DFT results

Calculations on SnAs4Se7 in P-3m1 with optB88-vdW yield a unit cell volume (12 atoms) of 303.9 Å³.

With DFT-r2SCAN, we obtain for AlFe2Ti in P4/mmm a unit cell volume (Z = 1) of 48.67 Å³.

With DFT-r2SCAN, we obtain for SnGeSi6 in Pmm2 a unit cell volume of 176.4 Å³ and a number of formula units Z of 1.

With r²SCAN+rVV10, we obtain for ScLiCs2Cl6 in P-3m1 a unit cell volume of 273.8 Å³ and a number of atoms in the cell of 10.

With DFT-r2SCAN, we obtain for PtZnO3 in R-3 a unit cell volume (hexagonal axes) of 325.5 Å³ and a number of formula units Z of 6.

Calculations on SnPd2S12 in P-1 with r²SCAN+rVV10 yield a unit cell volume of 345.9 Å³ and a number of atoms in the cell of 15.

Calculations on lithium bismuthate in R-3c with DFT (LDA) yield a unit cell volume (hexagonal axes, Z = 6) of 356.9 Å³.

With B3LYP, we obtain for Sr15CaCu32O32 in P-4m2 a unit cell volume of 1230 Å³ and a number of formula units Z of 1.